- trigonal MoZrSeTe3 [P3m1]: SOGGA (remark: doubtful: it includes the strain energy of another functional's geometry) ΔEf -0.57 eV/atom
- theta-Al2O3 [C2/m], (Mg_Al + Si_Al) complex: r2SCAN meta-GGA metastable (-1/-2) charge transition level above the VBM 5.73 eV
- rhombohedral PdAu2Zn2 [R-3m], -0.5% (0001) biaxial strain: MACE-MPA-0 (machine-learned potential) lowest Γ-point phonon frequency excluding acoustic modes (imaginary reported as negative) 83.04 cm⁻¹
- monoclinic TiMo4Al [C2/m]: r2SCAN meta-GGA Ti-site Vzz 1.26 ×10²¹ V/m², Ti-site field-gradient asymmetry parameter 0.15, absolute value of eQV_zz/h at the titanium nucleus 7.51 MHz, highest ν_NQR(Ti) 1.61 MHz, Al-site Vzz -0.96 ×10²¹ V/m², Al-site field-gradient asymmetry parameter 0.75
- Zn5HgS6 [P1]: r²SCAN+D3(BJ) shear sound speed (polycrystalline) 2.623 km s⁻¹, θD from elastic constants 331.1 K
- Mg4ZnO5 [R-3m], +1.6% biaxial strain in the (0001) plane: GGA-PBEsol lowest Γ-point phonon frequency excluding acoustic modes (imaginary reported as negative) 108.0 cm⁻¹, orientation-averaged phonon thermal conductivity at 300 K 10.41 W m⁻¹ K⁻¹, κL perpendicular to c at 300 K 12.46 W m⁻¹ K⁻¹, lattice thermal conductivity in the c direction at 300 K 6.311 W m⁻¹ K⁻¹, mean phonon thermal conductivity κph at 300 K, excluding phonon-isotope scattering 10.79 W m⁻¹ K⁻¹
- Mg3TiRh4 [P4/mmm]: r2SCAN meta-GGA second-order elastic constant C11 256 GPa, second-order elastic constant C12 98.4 GPa, second-order elastic constant C13 101 GPa, second-order elastic constant C33 227 GPa, second-order elastic constant C44 77.6 GPa, second-order elastic constant C66 74.4 GPa
- Cs2La10Co2I17 [C2/m]: r²SCAN+rVV10 ΔEf -1.48 eV/atom